Q: What does r2SCAN+rVV10 give for Rb2NaLiSe2 (Ibam, #72)?
A: The c-axis hole effective mass is 1.3 m_0, the mh* (∥ a) is 1.3 m_0 and the b-axis hole effective mass is 8.9 m_0.